PBEsol gives monoclinic ScHfFeGe2 [C2/m] a volume of the unit cell (20 atoms) of 324.2 Å³.

PBEsol gives tetragonal Sc2TiIn [P4/mmm] a volume of the unit cell (4 atoms) of 83.25 Å³.